Simulation summary

β-ZnP2 in No. 14
functional: derived from a search for surface states (r²SCAN)
fraction of the bulk semilocal band gap retained at the surface: 100 %

rock-salt CaO in Fm-3m
functional: derived from a search for surface states (r²SCAN)
fraction of the bulk semilocal band gap retained at the surface: 83 %